| formula | symmetry | functional | result |
|---|---|---|---|
| C11b AlCr₂ | - | TM | cell volume V (Z = 2) 73.22 Å³ |
| PbFe₃Ge₂ | P6̄m2 | DFT-HSE06 | cell volume V (6 atoms) 106.6 Å³ |
| Ta₄C₃ | Pm3̄m | DFT-r2SCAN | cell volume V 86.66 Å³; number of formula units Z 1 |
| Rh₂Si | Pnma | DFT-r2SCAN | cell volume V (Z = 4) 158.0 Å³ |
| Lu₂Sr₃O₅Te | P4/mmm | DFT-r2SCAN | cell volume V 208.7 Å³; number of atoms in the cell 11; volume per atom 18.97 Å³ |
| GaIrMg | Pnma | DFT-PBEsol | cell volume V (12 atoms) 195.1 Å³ |
| SrBaF₂I₂ | R3̄m | DFT-PBEsol | cell volume V (hexagonal axes, 18 atoms) 568.7 Å³ |
| MoRh₂Ba₃O₉ | P6₃/mmc | DFT-r2SCAN | cell volume V (Z = 2) 405.3 Å³ |
| marcasite-type OsSb₂ | - | OFR2 | cell volume V (Z = 2) 128.1 Å³ |
| Ga4SbP3 | P63mc | LAK | cell volume V (16 atoms) 370.3 Å³; volume per atom 23.14 Å³ |
| PdBa₆N₂ | C2/m | r2SCAN+rVV10 | cell volume V 724.7 Å³; number of formula units Z 2 |
| YCI | C2/m | PBE+D3(BJ) | cell volume V 287.8 Å³; number of formula units Z 4 |
| HfV2O6 | C222 | PET-OMat-S (machine-learned potential) | cell volume V 372.3 Å³; number of atoms in the cell 18; volume per atom 20.68 Å³ |
| InWO₄ | P3̄m1 | DFT-PBEsol | cell volume V 216.5 Å³; number of atoms in the cell 12 |
| BSi₂As | I4̄2d | DFT-r2SCAN | cell volume V (Z = 4) 259.6 Å³; volume per atom 16.22 Å³ |
| ZnSnPbSe₃ | I4mm | PET-OMAD-S (machine-learned potential) | cell volume V (Z = 2) 297.5 Å³ |